Calculated properties

When tetragonal CdMgS2 [P4/mmm] is calculated with HSEsol, the conventional cell volume is 74.36 Å³ and the number of formula units Z is 1.

When 2H-AlP is calculated with DFT-PBE, the conventional cell volume is 83.48 Å³ and the number of atoms in the cell is 4.

When orthorhombic Sn2Hf [Cmcm] is calculated with AM05, the conventional cell volume (12 atoms) is 264.4 Å³ and the volume per atom is 22.04 Å³.

We ran HSEsol on monoclinic Sn3Tl7 [C2/m] and found that its conventional cell volume (20 atoms) is 557.9 Å³.

We ran DFT (r2SCAN) on hexagonal CrBC [P-6m2] and found that its conventional cell volume is 22.26 Å³ and its number of atoms in the cell is 3.

When monoclinic VAlCd4O8 [P2/m] is calculated with SevenNet-l3i5 (machine-learned potential), the conventional cell volume is 168.4 Å³ and the number of formula units Z is 1.

When CuV2O6 [P-1] is calculated with r²SCAN+U, the conventional cell volume (Z = 1) is 109.5 Å³.

When cubic Nb3YBa4O12 [Im-3m] is calculated with DFT (r2SCAN), the conventional cell volume is 580.0 Å³ and the number of formula units Z is 2.

We ran DFT-PBEsol on tetragonal PbLi2GeTe4 [I-4] and found that its conventional cell volume (16 atoms) is 543.6 Å³ and its volume per atom is 33.97 Å³.

When orthorhombic NbHf2CN2 [Imm2] is calculated with DFT-PBEsol, the conventional cell volume is 136.4 Å³ and the number of formula units Z is 2.

When cubic CdS [F-43m] is calculated with PBEsol+D3(BJ), the conventional cell volume (Z = 4) is 191.6 Å³.

When tetragonal Li5PTe [P4/mmm] is calculated with MS0, the conventional cell volume (Z = 1) is 116.3 Å³.

When SrIr2Zn3 [P6/mmm] is calculated with DFT (r2SCAN), the conventional cell volume (Z = 3) is 320.6 Å³.

When orthorhombic CuCaOS [Pmmm] is calculated with SevenNet-l3i5 (machine-learned potential), the conventional cell volume (4 atoms) is 65.16 Å³ and the volume per atom is 16.29 Å³.

We ran DFT-PBEsol on tetragonal Fe2KAs2 [I4/mmm] and found that its conventional cell volume (Z = 2) is 189.1 Å³.

When HfNiCuSi2 [I-4m2] is calculated with SevenNet-0 (machine-learned potential), the conventional cell volume (Z = 2) is 139.5 Å³.

When hexagonal Ni2Sc2N3I3 [P-6m2] is calculated with DFT-PBE, the conventional cell volume is 192.1 Å³ and the number of atoms in the cell is 10.

We ran GFN1-xTB (tight binding) on hexagonal Zr2S [P6_3/mmc] and found that its conventional cell volume (6 atoms) is 148.7 Å³ and its volume per atom is 24.79 Å³.

We ran rVV10 on tetragonal Ta4Ti4Se3S [I4mm] and found that its conventional cell volume is 451.1 Å³ and its number of atoms in the cell is 24.

When hexagonal AlNb3C2 [P6_3/mmc] is calculated with DFT-PBEsol, the conventional cell volume (12 atoms) is 158.3 Å³.

When tetragonal AgRhHf4 [P4/mmm] is calculated with PET-MAD-S 1.6 (machine-learned potential), the conventional cell volume is 117.5 Å³ and the number of formula units Z is 1.

When Na2Ca2SbBi [P4mm] is calculated with hybrid DFT (HSE06), the conventional cell volume is 215.2 Å³, the number of atoms in the cell is 6 and the volume per atom is 35.87 Å³.

We ran HISS on rhombohedral Pd5Pt3 [R-3m] and found that its conventional cell volume (hexagonal axes, 24 atoms) is 355.9 Å³.

When α-NiS [P6_3/mmc] is calculated with DFT (r2SCAN), the conventional cell volume (Z = 2) is 52.58 Å³ and the volume per atom is 13.14 Å³.

When PdPtSi [P4/nmm] is calculated with DFT-PBEsol, the conventional cell volume (Z = 2) is 91.23 Å³.

When cubic BaCsI3 [Pm-3m] is calculated with DFT-PBEsol, the conventional cell volume (Z = 1) is 289.9 Å³.

When Ra2Zn4AsP3 [Amm2] is calculated with DFT (r2SCAN), the conventional cell volume is 451.7 Å³, the number of formula units Z is 2 and the volume per atom is 22.58 Å³.

We ran TM on tetragonal MgK2GeTe4 [I-42m] and found that its conventional cell volume is 509.9 Å³, its number of formula units Z is 2 and its volume per atom is 31.87 Å³.

When cubic PtYGe [F-43m] is calculated with SCAN, the conventional cell volume is 259.4 Å³ and the number of atoms in the cell is 12.

We ran DFT-PBEsol on monoclinic AlInCu2O4 [C2/m] and found that its conventional cell volume is 188.8 Å³ and its number of formula units Z is 2.

We ran DFT (r2SCAN) on orthorhombic TaSrS3 [Pnma] and found that its conventional cell volume (Z = 4) is 424.8 Å³.

When monoclinic KGeH3 [P2_1/m] is calculated with hybrid DFT (HSE06), the conventional cell volume (Z = 2) is 173.3 Å³ and the volume per atom is 17.33 Å³.